Simulation summary

DFT-r2SCAN run on Y4CN (Imma) finished: G = 46 GPa, E-modulus = 116 GPa
DFT-r2SCAN run on tetragonal Fe2B (I4/mcm) finished: G = 138 GPa